At the DFT-PBEsol level, VZr5C6 (space group #12) shows a heat of formation of -0.8 eV per atom. At the DFT (r2SCAN) level, Mg5Ag6Sn (space group Cmmm) shows an ωp of 6.14 eV, an rms Fermi velocity ⟨v_F²⟩^(1/2) of 11.1 ×10⁵ m/s, a ρ0λ product of 15.0 ×10⁻¹⁶ Ω m², a minimum plasma frequency of 5.53 eV, a maximum plasma frequency of 6.81 eV and an electrical resistivity times electron mean free path (ρ·λ) for transport along the best axis of 12.1 ×10⁻¹⁶ Ω m². According to r²SCAN+rVV10, the (311) facet of GeSe2 (space group #43) has a surface energy per unit area of 0.4 J m⁻². According to DFT (r2SCAN), V4NiRh4 (space group #139) has a heat of formation of -0.3 eV per atom.